{"formula": "Hg2CuNa3Ge2S8", "sg": "C2, monoclinic", "xc": "DFT (PBEsol)", "energy relative to the composition-weighted average of Na2HgGeS4 and Cu2HgGeS4 in their I-42m forms [meV/atom]": 27.86, "harmonic mean of the directional hole effective masses [mₑ]": 0.596}